We ran r²SCAN+rVV10 on Li3BN2 (C2/c) and found that its formation energy from the elements is -0.96 eV per atom. As measured, Li3BN2 (phase not stated) has a formation enthalpy of -534.5 kJ/mol (298 K, oxide melt solution calorimetry).
We ran MS2 on CdPbSe₂ (P4̄m2, #115) and found that its formation energy from the elements is -0.38 eV per atom.
We ran r2SCAN meta-GGA on Ca2FeSbO6 (P21/c) and found that its formation energy from the elements is -2.39 eV per atom.
We ran r²SCAN+rVV10 on TlGeI2Br (Cm) and found that its formation energy from the elements is -0.51 eV per atom.
We ran rev-vdW-DF2 on LuOF (P4/nmm) and found that its formation energy from the elements is -3.93 eV per atom.
When HClO (hypochlorous acid) (I4̄, #82) is calculated with r²SCAN+D4, the formation energy from the elements is -0.41 eV per atom.
We ran r2SCAN meta-GGA on LiMnSe₂ (I4₁/amd, #141) and found that its formation energy from the elements is -1.02 eV per atom.
When TaReS₂I₂ (Imm2, #44) is calculated with r²SCAN+rVV10, the formation energy from the elements is -0.64 eV per atom.